{"formula": "Zn2GeO4", "sg": "Cmmm", "xc": "HSE06 hybrid DFT", "density [g/cm³]": 6.086, "mean distance to the nearest neighbour [Å]": 1.885, "lattice constant a [Å]": 5.468, "lattice constant b [Å]": 8.772, "lattice constant c [Å]": 3.042, "mean distance from the Ge site to its 6 nearest neighbours [Å]": 1.934, "measured": "Zn2GeO4 (hexagonal, R-3): density = 4.82 g/cm³"}
{"formula": "amorphous Sb36Te39Se25", "xc": "r2SCAN+rVV10", "remark": "a learned potential made the glass", "density [g/cm³]": 5.614, "Young's modulus [GPa]": 20.403, "mean coordination": 2.592, "mean bond length [Å]": 2.789, "formation energy [eV/atom]": -0.070}
{"formula": "Y2FeNi", "sg": "I41md", "xc": "r2SCAN meta-GGA", "density [g/cm³]": 5.70, "energy above competing phases [meV/atom]": 83, "cohesive energy [eV/atom]": 4.50, "states at Fermi level [per eV per atom]": 0.44}
{"formula": "amorphous In78Ga13Hf9 oxide", "xc": "r2SCAN+rVV10", "remark": "a learned potential made the glass", "density [g/cm³]": 6.969, "Young's modulus [GPa]": 119.097, "mean coordination of the cations": 5.637, "mean bond length [Å]": 2.130, "formation energy [eV/atom]": -2.010}
{"formula": "Fe3Pd4", "sg": "C2/m", "xc": "r2SCAN meta-GGA", "density [g/cm³]": 10.08, "energy above competing phases [meV/atom]": 33, "cohesive energy [eV/atom]": 4.44, "states at Fermi level [per eV per atom]": 0.52}
{"formula": "NiSi3P4", "sg": "I-42m", "xc": "r2SCAN meta-GGA", "density [g/cm³]": 3.20, "energy above competing phases [meV/atom]": -14, "cohesive energy [eV/atom]": 4.32}
{"formula": "PtTe3", "sg": "C2/m", "xc": "r2SCAN+rVV10", "density [g/cm³]": 9.16, "cohesive energy [eV/atom]": 3.60, "states at Fermi level [per eV per atom]": 0.561}
{"formula": "ZrSeHBr", "sg": "R3m", "xc": "HSE06+D3", "density [g/cm³]": 5.451, "mean distance to the nearest neighbour [Å]": 2.393, "lattice constant a [Å]": 3.575, "lattice constant c [Å]": 20.73, "mean distance from Zr to its 3 nearest neighbours [Å]": 2.066}
{"formula": "PtTe2", "sg": "P-3m1", "xc": "vdW-DF-cx", "density [g/cm³]": 10.18, "energy above competing phases [meV/atom]": -75, "states at Fermi level [per eV per atom]": 0.46, "measured": "density = 10.16 g/cm³ (moncheite)"}
{"formula": "ThCr2Si2-type SrCo2Si2", "sg": "I4/mmm", "xc": "r2SCAN meta-GGA", "density [g/cm³]": 5.26, "energy above competing phases [meV/atom]": -10, "cohesive energy [eV/atom]": 4.57, "states at Fermi level [per eV per atom]": 0.32}
{"formula": "amorphous Co56Fe22Nb17B5", "xc": "r2SCAN meta-GGA", "remark": "a learned potential made the glass", "density [g/cm³]": 8.489, "mean coordination": 12.473, "mean bond length [Å]": 2.581, "formation energy [eV/atom]": 0.052}
{"formula": "WBaC2", "sg": "P4/nmm", "xc": "r2SCAN+rVV10", "density [g/cm³]": 8.16, "energy above competing phases [meV/atom]": 218, "cohesive energy [eV/atom]": 6.46, "states at Fermi level [per eV per atom]": 0.18}
{"formula": "Zr2TeO6", "sg": "P21/c", "xc": "r2SCAN meta-GGA", "density [g/cm³]": 5.90, "energy above competing phases [meV/atom]": 27, "cohesive energy [eV/atom]": 6.24}
{"formula": "IrPb2CaO6", "sg": "P2_1/c", "xc": "r2SCAN meta-GGA", "density [g/cm³]": 8.84, "cohesive energy [eV/atom]": 4.71, "states at Fermi level [per eV per atom]": 0.037}
{"formula": "Ir4CoRu4", "sg": "Imm2", "xc": "DFT (PBEsol)", "density [g/cm³]": 17.06, "mean distance to the nearest neighbour [Å]": 2.640, "lattice constant a [Å]": 3.762, "lattice constant b [Å]": 7.978, "lattice constant c [Å]": 7.991, "mean distance from Co to its 12 nearest neighbours [Å]": 2.654}
{"formula": "NiZnAs2O7", "sg": "P2_1/c", "xc": "r2SCAN+U", "density [g/cm³]": 4.82, "energy above competing phases [meV/atom]": 21}
{"formula": "rutile niobium dioxide", "sg": "P4_2/mnm", "xc": "r2SCAN meta-GGA", "density [g/cm³]": 5.87, "measured": "density = 5.9 g/cm³ (rutile type)"}
{"formula": "Y2NBr2", "sg": "P-3m1", "xc": "r2SCAN meta-GGA", "density [g/cm³]": 5.05, "energy above competing phases [meV/atom]": -6, "cohesive energy [eV/atom]": 5.10, "states at Fermi level [per eV per atom]": 0.29}
{"formula": "ScHfAs", "sg": "P4/nmm", "xc": "r2SCAN meta-GGA", "density [g/cm³]": 8.313, "mean distance to the nearest neighbour [Å]": 2.789, "lattice constant a [Å]": 3.995, "lattice constant c [Å]": 7.468, "mean distance from the As site to its 9 nearest neighbours [Å]": 2.863}
{"formula": "NdOCl", "sg": "P4/nmm", "xc": "HSE06 hybrid DFT", "density [g/cm³]": 5.82, "energy above competing phases [meV/atom]": -166}
{"formula": "amorphous Cu50Hf50", "xc": "r2SCAN meta-GGA", "remark": "a learned potential made the glass", "density [g/cm³]": 12.0}
{"formula": "amorphous Si0.66Mg0.34O1.468N0.128", "xc": "a learned potential", "density [g/cm³]": 2.527, "number density [atoms/nm³]": 75.854, "mean coordination of the cations": 4.234}
{"formula": "InMnAsO5", "sg": "P4/nmm", "xc": "r2SCAN+U+rVV10", "density [g/cm³]": 5.13, "energy above competing phases [meV/atom]": 115}
{"formula": "amorphous (HfO2)0.543(ZrO2)0.394(Al2O3)0.064", "xc": "r2SCAN+rVV10", "remark": "a learned potential made the glass", "density [g/cm³]": 7.450, "Young's modulus [GPa]": 151.827, "mean coordination of the cations": 6.302, "mean bond length [Å]": 2.094, "formation energy [eV/atom]": -3.655}
{"formula": "amorphous Sb29Ge9Te62", "xc": "r2SCAN+rVV10", "remark": "a learned potential made the glass", "density [g/cm³]": 5.72}
{"formula": "CrCaRaF7", "sg": "P2_1/c", "xc": "r2SCAN+U", "density [g/cm³]": 5.09, "energy above competing phases [meV/atom]": 33}
{"formula": "amorphous Hf0.89Al0.11O1.803N0.095", "xc": "r2SCAN+rVV10", "remark": "a learned potential made the glass", "density [g/cm³]": 9.013, "Young's modulus [GPa]": 165.138, "mean coordination of the cations": 6.179, "mean bond length [Å]": 2.087, "formation energy [eV/atom]": -3.571}
{"formula": "amorphous Fe52Co21B27", "xc": "r2SCAN meta-GGA", "remark": "a learned potential made the glass", "density [g/cm³]": 7.454, "mean coordination": 11.975, "mean bond length [Å]": 2.413, "formation energy [eV/atom]": -0.023}
{"formula": "nitryl fluoride", "sg": "C2/c", "xc": "r2SCAN+rVV10", "density [g/cm³]": 2.13, "energy above competing phases [meV/atom]": -133, "cohesive energy [eV/atom]": 3.37, "measured": "NO2F (solid): density = 1.92 g/cm³"}
{"formula": "amorphous (B2O3)0.471(SiO2)0.529", "xc": "r2SCAN+rVV10", "remark": "a learned potential made the glass", "density [g/cm³]": 2.002, "Young's modulus [GPa]": 31.721, "mean coordination of the cations": 3.364, "mean bond length [Å]": 1.475, "formation energy [eV/atom]": -2.697}
{"formula": "Cu4AuEr", "sg": "F-43m", "case": "-1.2% equibiaxial strain in (001)", "xc": "DFT (PBEsol)", "density [g/cm³]": 12.09, "mean distance to the nearest neighbour [Å]": 2.575, "shortest distance from Cu to its first shell of neighbours [Å]": 2.425, "longest distance from Cu to its first shell of neighbours [Å]": 2.487, "strain normal to the (001) plane [%]": 1.287}
{"formula": "GaInAg2Te2Se2", "sg": "P1", "xc": "r2SCAN meta-GGA", "density [g/cm³]": 5.76, "energy above competing phases [meV/atom]": 20, "cohesive energy [eV/atom]": 3.01}